[PET-OMAD-S (machine-learned potential)] wurtzite LiF: unit-cell volume = 39.90 Å³, number of formula units Z = 2
[SevenNet-0 (machine-learned potential)] rhombohedral Hg2STe (R3m): volume of the conventional unit cell (hexagonal axes) = 383.9 Å³, number of formula units Z = 3
[PET-OMAD-S (machine-learned potential)] Ga4AlSb5 (Cm): unit-cell volume = 572.8 Å³, number of formula units Z = 2, volume per atom = 28.64 Å³
[MACE-MPA-0+D3(BJ) (machine-learned potential)] monoclinic Al6Ga2Te3Se5 (Pm): unit cell volume = 425.3 Å³, number of formula units Z = 1
[DFT-r2SCAN] trigonal Fe2Co (P-3m1): volume of the conventional unit cell (3 atoms) = 34.39 Å³
[r2SCAN+rVV10] triclinic C7H14F3O3STe2 (P-1): volume of the conventional unit cell (60 atoms) = 643.2 Å³
[MACE-MPA-0 (machine-learned potential)] cubic Al2NiCu (Fm-3m): volume of the unit cell (Z = 4) = 199.2 Å³
[MS1] hexagonal Sr2AgCuAs2 (P-6m2): volume of the unit cell (6 atoms) = 143.8 Å³
[DFT-PBEsol] rhombohedral SrLi2Au2Al2 (R-3m): volume of the conventional unit cell (hexagonal axes, Z = 3) = 426.3 Å³
[revPBE] vacancy-ordered double perovskite Cs2TeBr6 (Fm-3m): conventional cell volume (36 atoms) = 1675 Å³
[DFT-HSE06] monoclinic NbV5 (P2/m): volume of the conventional unit cell = 83.58 Å³, number of atoms in the cell = 6
[WC] PtAu5 (C2/m): volume of the conventional unit cell (12 atoms) = 203.9 Å³, volume per atom = 16.99 Å³